Simulation summary

Q: What does GGA-PBEsol give for Ir₆CrTi (space group P4/mmm)?
A: The unit cell volume (Z = 1) is 110.2 Å³.

Task: estimate the SevenNet-l3i5 (machine-learned potential) result for Ga₄ZnLiCo₆ (space group I4/mmm).
Answer: conventional cell volume 283.6 Å³ and number of formula units Z 2

Q: What does r²SCAN give for Mo3Re2C (space group P4132)?
A: The volume of the conventional unit cell (Z = 4) is 328.6 Å³.

Q: What does rev-vdW-DF2 give for Sn₃WS₇Se (space group P3m1)?
A: The volume of the unit cell (Z = 1) is 266.7 Å³.

Task: estimate the r²SCAN result for CoFe₃Ge₄ (space group R3).
Answer: volume of the unit cell (hexagonal axes) 304.1 Å³ and number of formula units Z 3

Q: What does HSE give for Al₄InP₅ (space group R3m)?
A: The unit cell volume (hexagonal axes) is 644.7 Å³ and the number of formula units Z is 3.

Task: estimate the r²SCAN result for AlIn₄AsSb₄ (space group I4̄m2).
Answer: cell volume 652.6 Å³, number of atoms in the cell 20 and volume per atom 32.63 Å³

Task: estimate the r²SCAN result for GaAgSc₂ (space group Fm3̄m).
Answer: cell volume (Z = 4) 310.5 Å³

Task: estimate the r²SCAN result for Co₄LaB (space group P6/mmm).
Answer: cell volume (12 atoms) 156.0 Å³

Task: estimate the r²SCAN result for IrTh (space group Pnma).
Answer: unit cell volume 188.2 Å³ and number of formula units Z 4

Task: estimate the r2SCAN+SOC result for HgZn₂Te₃ (space group I2₁2₁2₁).
Answer: cell volume (24 atoms) 663.9 Å³ and volume per atom 27.66 Å³

Task: estimate the PET-OMat-S (machine-learned potential) result for Ag4PdCuSn2 (space group Pm).
Answer: unit-cell volume 144.2 Å³, number of atoms in the cell 8 and volume per atom 18.03 Å³

Task: estimate the revPBE+D3 result for α-cesium antimony chloride (space group P321).
Answer: unit cell volume 480.1 Å³ and number of atoms in the cell 14

Task: estimate the r²SCAN result for SnFeMn (space group P3̄m1).
Answer: unit cell volume (6 atoms) 93.54 Å³ and volume per atom 15.59 Å³

Task: estimate the SevenNet-l3i5 (machine-learned potential) result for ScLuSi₂O₇ (space group C2/c).
Answer: conventional cell volume (44 atoms) 540.2 Å³

Q: What does EAM (force field) give for Fe5Co2PtNi2 (space group P4/mmm) (remark: doubtful: it relaxed to a cell whose proportions differ from the given one's by over 8%)?
A: The unit cell volume is 115.5 Å³ and the number of formula units Z is 1.